We ran r²SCAN on green phase BaDy$_2$CuO$_5$ (T/K = 600) and found that its median free path (heat carriers) is 25 nm, its median speed (heat carriers) is 2.6 km/s and its median lifetime (heat carriers) is 7.6 ps.